Simulation summary

| Crystal | Symmetry | Theory | Result |
|---|---|---|---|
| Cu<sub>2</sub>WZn | P4/mmm, tetragonal | DFT-r2SCAN | cell volume (4 atoms) 52.08 Å³ |
| Ba2ScAsO6 | Fm-3m | PET-OMat-S (machine-learned potential) | cell volume 532.1 Å³; number of formula units Z 4 |
| HfPd<sub>2</sub>Zr<sub>3</sub> | P4mm, tetragonal | DFT-HSE06 | cell volume (6 atoms) 119.2 Å³ |
| Cs2LiGaBr6 | P4/mmm | DFT-PBE | cell volume 338.2 Å³; number of formula units Z 1 |
| MgSO<sub>4</sub> (anhydrous magnesium sulfate) | Cmcm, orthorhombic | CHGNet 0.3.0 (machine-learned potential) | cell volume (Z = 4) 273.9 Å³; volume per atom 11.41 Å³ |
| Pb<sub>3</sub>S<sub>3</sub>Se<sub>2</sub>Zn<sub>2</sub> | Imm2, orthorhombic | DFT-PBEsol | cell volume 457.5 Å³; number of formula units Z 2 |
| RuNbO4 | Cmmm | DFT-PBEsol | cell volume 132.5 Å³; number of formula units Z 2 |
| AsBa | P6<sub>3</sub>/mmc, hexagonal | vdW-DF-C09 | cell volume (Z = 2) 138.5 Å³; volume per atom 34.61 Å³ |
| Nb | Im-3m | WC | cell volume 35.10 Å³; number of atoms in the cell 2 |
| Pt<sub>2</sub>TiZn<sub>2</sub> | C2/m, monoclinic | DFT-r2SCAN | cell volume 146.5 Å³; number of formula units Z 2 |
| Al<sub>3</sub>GaP<sub>3</sub>Sb | Cm, monoclinic | DFT-PBEsol | cell volume 357.3 Å³; number of atoms in the cell 16 |
| SSc<sub>2</sub> | P6<sub>3</sub>mc, hexagonal | MS-B86bl | cell volume 126.7 Å³; number of formula units Z 2; volume per atom 21.11 Å³ |
| AlAs<sub>2</sub>Ga<sub>3</sub>P<sub>2</sub> | Fmm2, orthorhombic | DFT-PBEsol | cell volume 685.2 Å³; number of formula units Z 4; volume per atom 21.41 Å³ |
| Be<sub>2</sub>Bi<sub>3</sub>SbSi<sub>2</sub> | C2, monoclinic | DFT-r2SCAN | cell volume 424.6 Å³; number of formula units Z 2 |
| Ge<sub>2</sub>Tc | C2/m, monoclinic | DFT-r2SCAN | cell volume (Z = 4) 191.6 Å³; volume per atom 15.97 Å³ |
| Cd<sub>2</sub>HgSe<sub>4</sub>Zn | Pm, monoclinic | DFT-HSE06 | cell volume 220.7 Å³; number of atoms in the cell 8 |